DFT results

ScZr2Ir3 in P4/mmm; DFT (r2SCAN); unit cell volume 104.9 Å³; number of formula units Z 1
ZrSHCl in R3m; r2SCAN+D3(BJ); unit cell volume (hexagonal axes, Z = 3) 203.0 Å³
MgY2S3 in P-3m1; DFT (PBEsol); unit cell volume (6 atoms) 117.2 Å³
ZrTiPdIn in P4mm; DFT (r2SCAN); unit cell volume (4 atoms) 74.52 Å³
C11b tungsten disilicide; MACE-MPA-0 (machine-learned potential); unit cell volume 81.06 Å³; number of atoms in the cell 6; volume per atom 13.51 Å³
Sc3Rh2 in P4/mmm; DFT (r2SCAN); unit cell volume 182.3 Å³; number of formula units Z 2
In3GaP2As2 in P-4m2; DFT (PBEsol); unit cell volume (16 atoms) 405.3 Å³; volume per atom 25.33 Å³
laurionite-type strontium hydroxide iodide; DFT (r2SCAN); unit cell volume 357.6 Å³; number of atoms in the cell 16; volume per atom 22.35 Å³
MoFeCdAl9 in P-6m2; DFT (PBE); unit cell volume (12 atoms) 198.8 Å³; volume per atom 16.57 Å³
HfNi2As2 in P-3m1; vdW-DF-cx; unit cell volume 79.79 Å³; number of formula units Z 1; volume per atom 15.96 Å³
Hf2CH in R-3m; PET-OMat-S (machine-learned potential); unit cell volume (hexagonal axes) 147.1 Å³; number of atoms in the cell 12; volume per atom 12.26 Å³
Fe3PtAl2 in P-3m1; DFT (PBE); unit cell volume (6 atoms) 77.16 Å³; volume per atom 12.86 Å³
KAs4O6Cl in P6/mmm; r2SCAN+rVV10; unit cell volume 207.6 Å³; number of formula units Z 1
Hf2Ta2Ir in I4/mmm; DFT (r2SCAN); unit cell volume (10 atoms) 183.5 Å³
Co7Pd3 in P3m1; MEAM (force field); unit cell volume 123.5 Å³; number of formula units Z 1; volume per atom 12.35 Å³
WNi4 in I4/m; hybrid DFT (HSE06); unit cell volume 113.0 Å³; number of atoms in the cell 10
Y2Al5In in I4/mmm; PET-MAD-S 1.6 (machine-learned potential); unit cell volume 320.7 Å³; number of atoms in the cell 16; volume per atom 20.05 Å³
Zr2TiGeO8 in Cm; SevenNet-0 (machine-learned potential); unit cell volume 328.5 Å³; number of formula units Z 2
HfNb2O7 in Ima2; r2SCAN+rVV10; unit cell volume 488.8 Å³; number of atoms in the cell 40
ScGaN2 in P4/mmm; PET-OMat-S (machine-learned potential); unit cell volume (4 atoms) 43.32 Å³
Mo4W5 in C2/m; DFT (r2SCAN); unit cell volume 285.2 Å³; number of atoms in the cell 18; volume per atom 15.85 Å³
ErFe2B2 in I4/mmm; DFT (PBEsol); unit cell volume (10 atoms) 116.5 Å³; volume per atom 11.65 Å³
Zr2FeZn in P4/mmm; MS1; unit cell volume 69.86 Å³; number of formula units Z 1; volume per atom 17.46 Å³
In2Cu in Fm-3m; PET-OMat-S (machine-learned potential); unit cell volume (12 atoms) 258.5 Å³